Calculated properties

crystal & space group & method & result \\
\hline
Ag2Au2Al & Cmc21 & DFT (r2SCAN) & mean atoms-in-molecules (AIM) charge on Ag 0.02 e; mean atoms-in-molecules (AIM) charge on Au -0.89 e; mean atoms-in-molecules (AIM) charge on Al 1.73 e \\
tetragonal Cu$_4$Pd$_5$Pt & P4/mmm, No. 123 & DFT (r2SCAN) & mean atoms-in-molecules (AIM) charge on Pd -0.18 e; mean atoms-in-molecules (AIM) charge on Pt -0.14 e; mean atoms-in-molecules (AIM) charge on Cu 0.25 e \\
cubic Ga$_3$RuTm & Pm$\bar{3}$m, No. 221 & DFT (r2SCAN) & mean atoms-in-molecules (AIM) charge on Tm 1.53 e; mean atoms-in-molecules (AIM) charge on Ru -1.02 e; mean atoms-in-molecules (AIM) charge on Ga -0.17 e \\
TlInW2O8 & C2/c & DFT (r2SCAN) & mean atoms-in-molecules (AIM) charge on Tl 0.86 e; mean atoms-in-molecules (AIM) charge on In 2.09 e; mean atoms-in-molecules (AIM) charge on W 3.10 e; mean atoms-in-molecules (AIM) charge on O -1.14 e \\
orthorhombic La$_2$PdPtSn$_4$ & Amm2, No. 38 & DFT (r2SCAN) & mean atoms-in-molecules (AIM) charge on La 1.55 e; mean atoms-in-molecules (AIM) charge on Pd -1.04 e; mean atoms-in-molecules (AIM) charge on Pt -1.48 e; mean atoms-in-molecules (AIM) charge on Sn -0.14 e \\
hexagonal CuEuSb & P6$_3$/mmc, No. 194 & DFT (r2SCAN) & mean atoms-in-molecules (AIM) charge on Eu 1.35 e; mean atoms-in-molecules (AIM) charge on Cu -0.28 e; mean atoms-in-molecules (AIM) charge on Sb -1.07 e \\
AlTe & P63/mmc & r²SCAN+rVV10 & mean atoms-in-molecules (AIM) charge on Te -1.34 e \\
orthorhombic Ba$_3$Bi$_4$Pd$_4$ & Pmmm, No. 47 & r²SCAN+rVV10 & mean atoms-in-molecules (AIM) charge on Ba 1.30 e; mean atoms-in-molecules (AIM) charge on Pd -0.61 e; mean atoms-in-molecules (AIM) charge on Bi -0.36 e \\
orthorhombic MgRhZn$_4$ & Pmma, No. 51 & DFT (r2SCAN) & mean atoms-in-molecules (AIM) charge on Mg 1.56 e; mean atoms-in-molecules (AIM) charge on Rh -0.92 e; mean atoms-in-molecules (AIM) charge on Zn -0.16 e \\
Ba6Zn5In & Cmmm & DFT (r2SCAN) & mean atoms-in-molecules (AIM) charge on Ba 1.06 e; mean atoms-in-molecules (AIM) charge on Zn -1.01 e; mean atoms-in-molecules (AIM) charge on In -1.27 e \\
ReMnIr6 & P4/mmm & DFT (r2SCAN) & mean atoms-in-molecules (AIM) charge on Re 0.86 e; mean atoms-in-molecules (AIM) charge on Mn 1.02 e; mean atoms-in-molecules (AIM) charge on Ir -0.31 e \\
monoclinic B$_4$Co$_5$La$_2$ & C2/m, No. 12 & DFT (r2SCAN) & mean atoms-in-molecules (AIM) charge on La 1.43 e; mean atoms-in-molecules (AIM) charge on Co -0.12 e; mean atoms-in-molecules (AIM) charge on B -0.57 e \\
Zr3Zn3Ga2 & Cmcm & DFT (r2SCAN) & mean atoms-in-molecules (AIM) charge on Zr 1.36 e; mean atoms-in-molecules (AIM) charge on Zn -0.76 e; mean atoms-in-molecules (AIM) charge on Ga -0.90 e \\
tetragonal Al$_8$Fe$_4$Ti & I4/mmm, No. 139 & DFT (r2SCAN) & mean atoms-in-molecules (AIM) charge on Ti 1.25 e; mean atoms-in-molecules (AIM) charge on Fe -2.60 e; mean atoms-in-molecules (AIM) charge on Al 1.14 e \\
Cs2Li4BiSb & Pmm2 & r²SCAN+rVV10 & mean atoms-in-molecules (AIM) charge on Cs 0.67 e; mean atoms-in-molecules (AIM) charge on Li 0.85 e; mean atoms-in-molecules (AIM) charge on Bi -2.35 e; mean atoms-in-molecules (AIM) charge on Sb -2.40 e \\
monoclinic AgBr$_5$CsY & C2/c, No. 15 & r²SCAN+rVV10 & mean atoms-in-molecules (AIM) charge on Cs 0.86 e; mean atoms-in-molecules (AIM) charge on Ag 0.51 e; mean atoms-in-molecules (AIM) charge on Y 2.09 e; mean atoms-in-molecules (AIM) charge on Br -0.69 e \\